When tetragonal GaMnRh6 (P4/mmm) is calculated with r²SCAN, the ΔEf is -0.3 eV atom⁻¹.